wurtzite GaN (P63mc), Mg on Ga's site next to interstitial Be by HSE06 → pair binding energy for Fermi level at the valence band maximum (positive means attraction) 1.14 eV, pair binding energy for Fermi level in the middle of the gap (positive means attraction) 1.27 eV, pair binding energy for Fermi level at the conduction band minimum (positive means attraction) 1.27 eV, pair binding energy for neutral defects (positive means attraction) 4.33 eV
4H-carborundum, defect pair of As on the Si site and As on the Si site (AsSi–AsSi) by HSE06 → pair binding energy for Fermi level at the valence band maximum (positive means attraction) -0.48 eV, pair binding energy for Fermi level in the middle of the gap (positive means attraction) -0.48 eV
quartz-type germanium(IV) oxide, defect pair of a vacant O site and Y on the Ge site (VO–YGe) by PBE0 (remark: Y_Ge can rearrange into a lower defect) → pair binding energy for Y_Ge′ + Va_O•• → (Y_Ge-Va_O)• (positive means attraction) 2.68 eV
boron nitride (BN) (F-43m, cubic), defect pair of a H interstitial defect and a H interstitial defect (H_i–H_i) by HSE06 → pair binding energy for H_i• + H_i• → (H_i-H_i)•• (positive means attraction) -0.39 eV, pair binding energy for H_i× + H_i× → (H_i-H_i)× (positive means attraction) 3.57 eV
HfSiO4 (I41/amd), P on Si's site next to Ti on Hf's site by HSE06 (remark: P_Si–Ti_Hf(-5) may not be converged; some electrons of P_Si(-3) may be the host's own) → pair binding energy for P_Si′′′ + Ti_Hf′′ → (P_Si-Ti_Hf)′′′′′ (positive means attraction) -0.78 eV
bixbyite diindium trioxide (Ia-3, cubic), defect pair of Si on the In site and Ge on the In site (SiIn–GeIn) by HSE06 → pair binding energy for Fermi level at the host's own trapped hole's level (positive means attraction) -0.01 eV, pair binding energy for Fermi level in the middle of the gap (positive means attraction) -0.01 eV, pair binding energy for Fermi level at the conduction band minimum (positive means attraction) -0.01 eV, pair binding energy for neutral defects (positive means attraction) -0.01 eV
monoclinic zirconium(IV) oxide (P21/c, monoclinic), defect pair of Y on the Zr site and Sr on the Zr site (YZr–SrZr) by HSE06 (remark: the host may rearrange around Sr_Zr–Y_Zr(0); the host may rearrange around Sr_Zr(+2); the host may rearrange around Y_Zr(+1)) → pair binding energy for Fermi level at the host's own trapped hole's level (positive means attraction) 0.37 eV
indium gallium zinc oxide (InGaZnO4) (P2/m, monoclinic), defect pair of a vacant Ga site and Al on the Ga site (VGa–AlGa), ordered alloy by r2SCAN (remark: Al_Ga–v_Ga can rearrange into a lower defect; v_Ga can rearrange into a lower defect) → pair binding energy for Al_Ga× + Va_Ga′′′ → (Al_Ga-Va_Ga)′′′ (positive means attraction) 0.04 eV
diamond cubic elemental silicon (Fd-3m, cubic), defect pair of a H interstitial defect and substitutional Sn (H_i–Sn_Si) by r2SCAN → pair binding energy for Sn_Si× + H_i• → (Sn_Si-H_i)• (positive means attraction) 0.00 eV, pair binding energy for Sn_Si× + H_i′ → (Sn_Si-H_i)′ (positive means attraction) 0.23 eV
α-quartz silicon(IV) oxide, defect pair of Zr on the Si site and B on the Si site (ZrSi–BSi) by PBE0 (remark: the host may rearrange around B_Si–Zr_Si(+1)) → pair binding energy for B_Si• + Zr_Si× → (B_Si-Zr_Si)• (positive means attraction) 0.59 eV
monoclinic hafnium(IV) oxide (P21/c, monoclinic), defect pair of Mg on the Hf site and Mg on the Hf site (MgHf–MgHf) by r2SCAN (remark: the host may rearrange around Mg_Hf–Mg_Hf(0)) → pair binding energy for Mg_Hf× + Mg_Hf× → (Mg_Hf-Mg_Hf)× (positive means attraction) 0.83 eV
monoclinic gallium sesquioxide, defect pair of a H interstitial defect and Sn on the Ga site (H_i–Sn_Ga) by r2SCAN → pair binding energy for Sn_Ga• + H_i• → (Sn_Ga-H_i)•• (positive means attraction) -0.40 eV
cubic gallium monophosphide, defect pair of a vacant P site and Si on the Ga site (VP–SiGa) by HSE06 (remark: Si_Ga–v_P can rearrange into a lower defect; v_P can rearrange into a lower defect) → pair binding energy for Si_Ga• + Va_P• → (Si_Ga-Va_P)•• (positive means attraction) -0.26 eV, pair binding energy for Si_Ga• + Va_P′ → (Si_Ga-Va_P)× (positive means attraction) 0.37 eV, pair binding energy for Si_Ga• + Va_P′′ → (Si_Ga-Va_P)′ (positive means attraction) 0.99 eV
germanium-I, defect pair of a F interstitial defect and substitutional Bi (F_i–Bi_Ge) by HSE06 → pair binding energy for Bi_Ge• + F_i′ → (Bi_Ge-F_i)× (positive means attraction) 0.49 eV
hafnium zirconate (HfZrO4) (Pc, monoclinic), defect pair of La on the Hf site and F on the O site (LaHf–FO), ordered alloy by PBE0 → pair binding energy for F_O• + La_Hf× → (F_O-La_Hf)• (positive means attraction) 0.19 eV, pair binding energy for F_O• + La_Hf′ → (F_O-La_Hf)× (positive means attraction) 0.34 eV, pair binding energy for F_O× + La_Hf′ → (F_O-La_Hf)′ (positive means attraction) 0.34 eV, pair binding energy for F_O′ + La_Hf′ → (F_O-La_Hf)′′ (positive means attraction) 0.40 eV
zinc telluride (ZnTe) (F-43m, cubic), defect pair of P on the Te site and N on the Te site (PTe–NTe) by HSE06 → pair binding energy for Fermi level in the middle of the gap (positive means attraction) -0.42 eV, pair binding energy for Fermi level at the conduction band minimum (positive means attraction) -0.42 eV, pair binding energy for neutral defects (positive means attraction) 0.20 eV
cubic indium monophosphide (F-43m, cubic), defect pair of a vacant In site and N on the P site (VIn–NP) by r2SCAN (remark: N_P–v_In can rearrange into a lower defect; v_In can rearrange into a lower defect) → pair binding energy for N_P× + Va_In′′ → (N_P-Va_In)′′ (positive means attraction) 0.13 eV, pair binding energy for N_P× + Va_In′′′ → (N_P-Va_In)′′′ (positive means attraction) 0.17 eV
2H-tungsten(IV) sulfide (P63/mmc, hexagonal), defect pair of O on the S site and N on the S site (OS–NS) by r2SCAN → pair binding energy for N_S′ + O_S× → (N_S-O_S)′ (positive means attraction) 0.10 eV
beta-trisilicon tetranitride, defect pair of Mg on the Si site and C on the Si site (MgSi–CSi) by PBE0 (remark: the host may rearrange around C_Si–Mg_Si(+1)) → pair binding energy for C_Si• + Mg_Si× → (C_Si-Mg_Si)• (positive means attraction) 2.89 eV
zinc-blende CdTe (F-43m), In on Cd's site next to a vacancy of Cd by HSE06 → pair binding energy for Fermi level at the valence band maximum (positive means attraction) 0.21 eV, pair binding energy for Fermi level in the middle of the gap (positive means attraction) 0.65 eV, pair binding energy for Fermi level at the conduction band minimum (positive means attraction) 0.65 eV, pair binding energy for neutral defects (positive means attraction) 1.29 eV
α-Al2O3 (R-3c), La on Al's site next to Ti on Al's site by PBE0 → pair binding energy for La_Al•• + Ti_Al• → (La_Al-Ti_Al)••• (positive means attraction) -0.28 eV, pair binding energy for La_Al• + Ti_Al• → (La_Al-Ti_Al)•• (positive means attraction) 0.01 eV, pair binding energy for La_Al× + Ti_Al• → (La_Al-Ti_Al)• (positive means attraction) 0.33 eV, pair binding energy for La_Al× + Ti_Al× → (La_Al-Ti_Al)× (positive means attraction) 0.15 eV, pair binding energy for La_Al× + Ti_Al′ → (La_Al-Ti_Al)′ (positive means attraction) 0.24 eV
wurtzite AlN (P63mc), Ga on Al's site next to Zr on Al's site by r2SCAN → pair binding energy for Ga_Al× + Zr_Al• → (Ga_Al-Zr_Al)• (positive means attraction) 0.02 eV, pair binding energy for Ga_Al× + Zr_Al× → (Ga_Al-Zr_Al)× (positive means attraction) 0.00 eV, pair binding energy for Ga_Al× + Zr_Al′ → (Ga_Al-Zr_Al)′ (positive means attraction) 0.02 eV
cubic Y2O3 (Ia-3), F on O's site next to Zr on Y's site by HSE06 → pair binding energy for Fermi level at the host's own trapped hole's level (positive means attraction) -0.40 eV, pair binding energy for Fermi level in the middle of the gap (positive means attraction) -0.40 eV, pair binding energy for Fermi level at the conduction band minimum (positive means attraction) 0.15 eV, pair binding energy for neutral defects (positive means attraction) 0.56 eV
zinc-blende gallium(III) antimonide, defect pair of Zn on the Ga site and Te on the Sb site (ZnGa–TeSb) by r2SCAN → pair binding energy for Te_Sb• + Zn_Ga′ → (Te_Sb-Zn_Ga)× (positive means attraction) 0.41 eV